CaAg2MnCl6 (space group P21/m) by r²SCAN+U => mass per unit volume 3.54 g/cm3, ΔE vs. competing phases 46 meV/atom
half-Heusler NbCoGe by DFT-r2SCAN => mass per unit volume 8.18 g/cm3, E_coh 5.52 eV per atom
LiFePO4 (space group Cmcm) by DFT-PBE => mass per unit volume 3.64 g/cm3, ΔE vs. competing phases 39 meV/atom, E_coh 5.13 eV per atom, Fermi-level density of states 0.33 per eV per atom; vs measured: LiFePO4 (triphylite, Pnma): density 3.6 g/cm³
MnInO₃ (space group Pnma) by r²SCAN+rVV10 => mass per unit volume 6.79 g/cm3, ΔE vs. competing phases 51 meV/atom, E_coh 4.91 eV per atom, Fermi-level density of states 0.13 per eV per atom
TiCrB₃ (space group Cmcm) by DFT-PBE => mass per unit volume 5.18 g/cm3, ΔE vs. competing phases 53 meV/atom, E_coh 6.43 eV per atom, Fermi-level density of states 0.48 per eV per atom
EuPdCd (space group Pnma) by DFT-PBE => mass per unit volume 8.60 g/cm3, ΔE vs. competing phases -28 meV/atom, E_coh 2.77 eV per atom, Fermi-level density of states 0.71 per eV per atom
Zr₂TaC₃ (space group P-3m1) by DFT-PBE => mass per unit volume 8.94 g/cm3, ΔE vs. competing phases 0 meV/atom, E_coh 8.16 eV per atom, Fermi-level density of states 0.26 per eV per atom
Cs₂TiTe₃ (space group Cmcm) by r²SCAN+rVV10 => mass per unit volume 4.63 g/cm3, ΔE vs. competing phases -26 meV/atom, E_coh 3.48 eV per atom
KAlSi2S6 (space group P1) by DFT-r2SCAN => mass per unit volume 2.25 g/cm3, ΔE vs. competing phases -20 meV/atom, E_coh 4.23 eV per atom
La₂Be₃Si (space group P6/mmm) by DFT-r2SCAN => mass per unit volume 4.53 g/cm3, ΔE vs. competing phases 195 meV/atom, E_coh 4.17 eV per atom, Fermi-level density of states 0.64 per eV per atom
Cs₂HfHgPo₄ (space group I-42m) by r²SCAN+rVV10 => mass per unit volume 7.61 g/cm3, E_coh 3.06 eV per atom
Sb₂OCl₈ (space group P1) by r²SCAN+D4 => mass per unit volume 3.02 g/cm3, ΔE vs. competing phases 21 meV/atom